First-principles data

r2SCAN gives tetragonal CsRbCdZrO4 (I-4) (remark: doubtful: the cell and its end members may not have kept one structure) an energy of mixing from Rb2CdZrO4 and Cs2CdZrO4 in the I-4 structure of 13.82 meV/atom. HSE06 predicts that ErAl3Ge3 (R-3) (remark: 4f levels left out) has a computed band gap of 0.00 eV. r2SCAN+rVV10 predicts that monoclinic SiSeS (C2/m) has a mean Bader charge (Si) of 2.49 e, a mean Bader charge (Se) of -1.14 e and a mean Bader charge (S) of -1.35 e. r2SCAN+rVV10 predicts that palladium(110) on top of ruthenium monosilicide (110) (remark: this method failed a lab check: work of separation) has a work of separation of 4.48 J/m². r2SCAN+rVV10 with HSE06 band edges gives ZrMo2(110) on a cesium hexachlorostannate (110) substrate (remark: this method failed a lab check: a barrier's change between two metals on one substrate) an electron barrier of 0.28 eV and a hole barrier of 3.64 eV. r2SCAN+U gives trigonal GdCrSO6 (P-31c) an energy above hull of 315 meV/atom and a density of 5.68 g/cm³. r2SCAN predicts that monoclinic Cs2PbF8 (C2/m) has a formation energy of -2.12 eV per atom. r2SCAN shifted to the HSE06 gap gives triclinic Rb4CuSi2O7 (P-1) a refractive index at long wavelengths of 1.57, an electronic permittivity of 2.47, a refractive index at 589 nm of 1.59, a birefringence at long wavelengths of 0.081, a birefringence at 589 nm of 0.094 and a Abbe number of 47. r2SCAN gives monoclinic KCu3Se2 (C2/m) an electron density of states mass of 0.20 m_e, an effective density of conduction states at 300 K of 2.3e+18 per cm³, a distance to the next conduction band of 0.83 eV, a hole mass of 0.70 m_e, a hole density of states mass of 2.7 m_e and an effective density of valence states at 300 K of 1.1e+20 per cm³. r2SCAN gives monoclinic Sr2Pt2In3 (C2/m) an interband ε2 (0.5 eV) of 41, an interband ε2 (0.75 eV) of 41, an interband ε2 (1 eV) of 33, an interband ε2 (1.25 eV) of 26, an interband ε2 (1.5 eV) of 18 and an interband ε2 (2 eV) of 16. r2SCAN predicts that tetragonal SrRuIrSn2 (P4/nmm) (remark: metallic, and in good metals electrons carry most of the heat) has a bulk over shear modulus of 3.78, a longitudinal sound speed of 3.99 km/s, a transverse sound speed of 1.77 km/s, a mean sound speed of 1.99 km/s, a Debye temperature of 211 K and a minimum lattice thermal conductivity of 0.53 W/(m K). r2SCAN gives La3Cu4As4O2 (I4/mmm) an electrons per atom (filled shells, As 4s) of 1.6, a band centre from the Fermi level (filled shells, As 4s) of -11.17 eV, an electrons per atom (filled shells, As 4p) of 3.9, a band centre from the Fermi level (filled shells, As 4p) of -3.33 eV, an electrons per atom (filled shells, O 2p) of 4.7 and a band centre from the Fermi level (filled shells, O 2p) of -3.57 eV. r2SCAN predicts that cubic CuMnCr4Se8 (F-43m) has a plasma frequency of 1.68 eV, a rms Fermi velocity of 2.88 ×10⁵ m/s, a resistivity times mean free path of 52.7 ×10⁻¹⁶ Ω m² and a spin polarisation of current of 100 %. r2SCAN gives cubic CuInCr4Se8 (F-43m) a mean linear thermal expansion (1000 K) of 10.5 ppm/K and a mean linear thermal expansion (1300 K) of 10.5 ppm/K. r2SCAN+rVV10 gives MgPdF6(01-12) on top of cubic hafnium oxide (110) a work of separation of 0.712 J/m², a shortest distance across of 2.09 Å and an interface dipole of 1.57 eV. r2SCAN gives tetragonal Cu15Ta3Nb2S20 (P-42m) an elastic constant (C11) of 98.7 GPa, an elastic constant (C12) of 14.7 GPa, an elastic constant (C13) of 14.7 GPa, an elastic constant (C33) of 98.7 GPa, an elastic constant (C44) of 20.2 GPa and an elastic constant (C66) of 20.2 GPa.